Simulation summary

## SnTe<sub>2</sub> [P-3m1, No. 164]
optB86b-vdW results
conventional cell volume: 93.42 Å³
number of formula units Z: 1

## Zr<sub>2</sub>Si<sub>4</sub>C<sub>3</sub>Ge<sub>3</sub> [P3m1, No. 156]
rev-vdW-DF2 results
conventional cell volume: 197.4 Å³
number of atoms in the cell: 12

## In<sub>4</sub>AsSb<sub>3</sub> [Pmm2, No. 25]
OFR2 results
conventional cell volume: 262.1 Å³
number of formula units Z: 1

## Hg3ZnS2Se2 [P3m1]
LDA results
conventional cell volume: 198.5 Å³
number of formula units Z: 1